Cu<sub>3</sub>GeSi<sub>2</sub>O<sub>9</sub> (space group P2<sub>1</sub>/m) | r2SCAN+U | elastic shear modulus 28 GPa | Young modulus 71 GPa
WLiSb<sub>2</sub>O<sub>8</sub> (space group Cmmm) | r2SCAN+U | energy offset ΔE to the next same-spin valence band 2.06 eV
vacancy-ordered double perovskite Cs2TeCl6 (space group Fm-3m) | r2SCAN+rVV10 | nearest-neighbour Te–Cl distance 2.55 Å | nearest-neighbour Cs–Cl distance 3.67 Å
WSe<sub>2</sub>(0001) on top of ZnCN<sub>2</sub>(110) | r2SCAN+rVV10 with HSE06 band edges | valence-band edge of WSe<sub>2</sub> above that of ZnCN<sub>2</sub> 2.32 eV | conduction-band edge of WSe<sub>2</sub> above that of ZnCN<sub>2</sub> -1.19 eV
intermetallic Pd<sub>2</sub>MnGa (space group I4/mmm), double counting: fixed, kelvin: 600 | r2SCAN+DMFT at 600 K with a fixed double counting | proportion of states on the magnetic ions at the poorer edge of the DMFT band gap, defined as 0 if the gap is absent or set by a broad band 0.00 %
In<sub>6</sub>N<sub>3</sub>PAs<sub>2</sub> (space group P31m), (10-10) surface, 5.8 Å thick film | r2SCAN+D4 | surface energy γ 0.61 J m-2
intermetallic BaMg<sub>2</sub>Bi<sub>2</sub> (space group P-3m1), Te incorporated on the Bi sublattice (TeBi), at the defect's most favorable μ limit | r2SCAN+rVV10 with HSE06 band edges | ΔH<sub>f</sub> (E<sub>F</sub> = E<sub>VBM</sub> + E<sub>g</sub>/2) 0.22 eV
Rb2RuCl6 (space group Fm-3m) | r2SCAN+rVV10 | CBM effective mass 3.30 m_0
Sc3AlO6 (space group R-3), (10-11) surface, ending in half a plane of Sc over O and ScO2, from the bulk band edges | HSE06 | surface IP 7.36 eV
C15 Co<sub>2</sub>Zr (space group Fd-3m), (1 0 0) surface, Zr termination above 2 Co | r2SCAN | vacuum work function 3.30 eV
copper iron fluoride (Cu<sub>2</sub>FeF<sub>6</sub>) (space group P2<sub>1</sub>/c) | r2SCAN+U | density ρ 4.73 g cm⁻³ | formation energy with respect to competing phases 30 meV atom⁻¹
yttrium molybdenum oxide (Y<sub>2</sub>Mo<sub>3</sub>O<sub>12</sub>) (space group Pba2), Mo antisite on the Y site (MoY), direct coordinates 0.19 0.5 0.47, Wyckoff symbol 4c | r2SCAN with HSE06 band edges | emission linewidth at 300 K for electron capture by the +2 charge state 0.61 eV
CeCs<sub>2</sub>P<sub>2</sub>S<sub>7</sub> (space group C2) | HSE06 | theoretical minimum direct band gap 3.34 eV
R-3m Ba3P2O8(01-15) on Cm AlGa3N4(010) [wurtzite (11-20)] | r2SCAN+rVV10 | interfacial work of separation 0.95 J m-2 | d<sub>min</sub> (film–substrate) 1.82 Å | interface dipole barrier -1.22 eV
ZrGe<sub>2</sub>(010)/Bi<sub>2</sub>S<sub>3</sub>(100) | r2SCAN+rVV10 | d<sub>min</sub> (film–substrate) 2.54 Å
K<sub>2</sub>H<sub>2</sub>Se (space group C2/c) | PBEsol | lowest q = 0 optical phonon frequency ν<sub>opt</sub> (minus sign if imaginary) -98.24 1/cm | average high-frequency dielectric constant 3.516 | direction-averaged n(0) 1.875